Calculated properties

formula, method, interlayer binding energy [meV Å⁻²], interlayer distance d [angstrom], interface dipole Δ [eV]
PtSeS on MoTe2, r2SCAN+rVV10, 16.3, 3.56, 0.261
SnSe₂/MgAl₂S₄ bilayer, r2SCAN+rVV10, 12.21, 3.574, 0.061